Dy2(SO3)2(SO4)·2H2O (space group C2/c) / DFT (r2SCAN) / mean Dy Bader volume: 13.0 Å³ / mean H Bader volume: 1.9 Å³ / mean S Bader volume: 10.1 Å³ / mean O Bader volume: 14.9 Å³
MnRuIrSi (space group F-43m, cubic) / DFT (r2SCAN) / mean Mn Bader volume: 8.9 Å³ / mean Ru Bader volume: 15.2 Å³ / mean Ir Bader volume: 18.0 Å³ / mean Si Bader volume: 10.1 Å³
NdPt3B (space group P4mm, tetragonal) / DFT (r2SCAN) / mean Nd Bader volume: 16.7 Å³ / mean Pt Bader volume: 19.5 Å³ / mean B Bader volume: 6.9 Å³
SrB2Se4 (space group P2_1/c, monoclinic) / DFT (r2SCAN) / mean Sr Bader volume: 20.5 Å³ / mean B Bader volume: 6.6 Å³ / mean Se Bader volume: 30.7 Å³
Ca5Ag4Ge (space group P4/mmm, tetragonal) / DFT (r2SCAN) / mean Ca Bader volume: 14.9 Å³ / mean Ag Bader volume: 34.5 Å³ / mean Ge Bader volume: 35.1 Å³
Sc3RuSi3 (space group Pnma, orthorhombic) / DFT (r2SCAN) / mean Sc Bader volume: 11.3 Å³ / mean Ru Bader volume: 22.8 Å³ / mean Si Bader volume: 21.0 Å³
Ba6NiAu3 (space group P2_1/c, monoclinic) / DFT (r2SCAN) / mean Ba Bader volume: 36.0 Å³ / mean Ni Bader volume: 36.6 Å³ / mean Au Bader volume: 48.3 Å³
CaCu2GaSi (space group Imm2, orthorhombic) / DFT (r2SCAN) / mean Ca Bader volume: 13.3 Å³ / mean Cu Bader volume: 16.7 Å³ / mean Ga Bader volume: 17.2 Å³ / mean Si Bader volume: 20.2 Å³
Ba2Pd3As3 (space group Immm, orthorhombic) / DFT (r2SCAN) / mean Ba Bader volume: 25.1 Å³ / mean Pd Bader volume: 21.3 Å³ / mean As Bader volume: 22.8 Å³
LaPd9Sn2 (space group P4/mmm) / DFT (r2SCAN) / mean La Bader volume: 17.9 Å³ / mean Pd Bader volume: 17.0 Å³ / mean Sn Bader volume: 15.7 Å³
CH6F6N3P (space group R-3m, rhombohedral) / r2SCAN+rVV10 / mean C Bader volume: 4.0 Å³ / mean H Bader volume: 2.8 Å³ / mean P Bader volume: 2.1 Å³ / mean N Bader volume: 15.2 Å³ / mean F Bader volume: 13.6 Å³
K2NaBP2 (space group C2/m, monoclinic) / r2SCAN+rVV10 / mean K Bader volume: 23.3 Å³ / mean Na Bader volume: 10.6 Å³ / mean B Bader volume: 19.5 Å³ / mean P Bader volume: 40.8 Å³
LaTaO4 (space group Pbca) / DFT (r2SCAN) / mean La Bader volume: 18.9 Å³ / mean Ta Bader volume: 8.9 Å³ / mean O Bader volume: 13.8 Å³
Y2Pd8As (space group P4/mmm, tetragonal) / DFT (r2SCAN) / mean Y Bader volume: 13.2 Å³ / mean Pd Bader volume: 18.2 Å³ / mean As Bader volume: 14.5 Å³
KCdRuCl6 (space group P312, trigonal) / r2SCAN+rVV10 / mean K Bader volume: 21.4 Å³ / mean Cd Bader volume: 16.1 Å³ / mean Ru Bader volume: 13.4 Å³ / mean Cl Bader volume: 30.9 Å³
AlRhO3 (space group P6_3/mmc, hexagonal) / DFT (r2SCAN) / mean Al Bader volume: 3.4 Å³ / mean Rh Bader volume: 11.6 Å³ / mean O Bader volume: 11.5 Å³
FeCoP (space group P-62m, hexagonal) / DFT (r2SCAN) / mean Fe Bader volume: 9.6 Å³ / mean Co Bader volume: 9.8 Å³ / mean P Bader volume: 12.9 Å³
YRuSn2 (space group Cmcm, orthorhombic) / DFT (r2SCAN) / mean Y Bader volume: 16.3 Å³ / mean Ru Bader volume: 22.2 Å³ / mean Sn Bader volume: 24.0 Å³
Sr2Pd4GaSb3 (space group P-4m2, tetragonal) / DFT (r2SCAN) / mean Sr Bader volume: 19.2 Å³ / mean Pd Bader volume: 22.5 Å³ / mean Ga Bader volume: 18.6 Å³ / mean Sb Bader volume: 25.8 Å³
Zr5Co2Bi2 (space group Cmce, orthorhombic) / DFT (r2SCAN) / mean Zr Bader volume: 16.2 Å³ / mean Co Bader volume: 21.5 Å³ / mean Bi Bader volume: 35.9 Å³
Li6MnFe3(PO4)6 (space group P1, triclinic) / r2SCAN+U / mean Li Bader volume: 3.4 Å³ / mean Mn Bader volume: 8.0 Å³ / mean Fe Bader volume: 7.6 Å³ / mean P Bader volume: 2.8 Å³ / mean O Bader volume: 15.6 Å³
HoPtSn (space group P-62m, hexagonal) / DFT (r2SCAN) / mean Ho Bader volume: 15.9 Å³ / mean Pt Bader volume: 26.2 Å³ / mean Sn Bader volume: 21.8 Å³
YbOs2P2 (space group I4/mmm, tetragonal) / DFT (r2SCAN) / mean Yb Bader volume: 14.3 Å³ / mean Os Bader volume: 17.6 Å³ / mean P Bader volume: 14.5 Å³
YCoIn2 (space group Cmcm, orthorhombic) / DFT (r2SCAN) / mean Y Bader volume: 17.0 Å³ / mean Co Bader volume: 18.1 Å³ / mean In Bader volume: 24.7 Å³
K2Al2O3F2 (space group C2/m, monoclinic) / DFT (r2SCAN) / mean K Bader volume: 19.9 Å³ / mean Al Bader volume: 3.5 Å³ / mean O Bader volume: 19.3 Å³ / mean F Bader volume: 17.5 Å³
Hf2Mn5B4 (space group Fmmm, orthorhombic) / DFT (r2SCAN) / mean Hf Bader volume: 12.9 Å³ / mean Mn Bader volume: 11.4 Å³ / mean B Bader volume: 10.3 Å³
Cs2AgCdF6 (space group I4/mmm, tetragonal) / DFT (r2SCAN) / mean Cs Bader volume: 31.9 Å³ / mean Ag Bader volume: 15.2 Å³ / mean Cd Bader volume: 13.9 Å³ / mean F Bader volume: 14.6 Å³
CaPdO3 (space group Imma, orthorhombic) / DFT (r2SCAN) / mean Ca Bader volume: 11.5 Å³ / mean Pd Bader volume: 10.9 Å³ / mean O Bader volume: 11.8 Å³
K2AgAlAs2 (space group Ibam, orthorhombic) / r2SCAN+rVV10 / mean K Bader volume: 22.1 Å³ / mean Ag Bader volume: 21.1 Å³ / mean Al Bader volume: 7.4 Å³ / mean As Bader volume: 37.7 Å³
LaSAt (space group R-3m, rhombohedral) / r2SCAN+rVV10 / mean La Bader volume: 22.3 Å³ / mean S Bader volume: 30.6 Å³ / mean At Bader volume: 55.5 Å³
Sn2(PO4)2(SO4) (space group Cc, monoclinic) / DFT (r2SCAN) / mean Sn Bader volume: 9.4 Å³ / mean P Bader volume: 2.7 Å³ / mean S Bader volume: 3.3 Å³ / mean O Bader volume: 16.1 Å³
La3Ag2Sn4 (space group C2/m, monoclinic) / DFT (r2SCAN) / mean La Bader volume: 25.0 Å³ / mean Ag Bader volume: 24.8 Å³ / mean Sn Bader volume: 32.0 Å³